At the r2SCAN+DMFT at 600 K with a fixed double counting, paramagnetic level, hexagonal Ti2TaNb7Te16 (space group #187) (double counting: fixed, bands: r2scan, kelvin: 600) shows a band gap of the paramagnetic state from DMFT of 0.0 eV, a largest long-lived local moment along one axis in paramagnetic DMFT of 0.73 μB and a maximum DMFT instantaneous local moment √⟨m_z²⟩ of 1.73 μB. At the PBEsol+DMFT at 600 K with a fixed double counting, paramagnetic level, rhombohedral Sc4TiMn2Ni (space group #166) (double counting: fixed, bands: pbesol, kelvin: 600) shows a band gap of the paramagnetic state from DMFT of 0.0 eV, a largest long-lived local moment along one axis in paramagnetic DMFT of 2.26 μB and a maximum DMFT instantaneous local moment √⟨m_z²⟩ of 2.87 μB.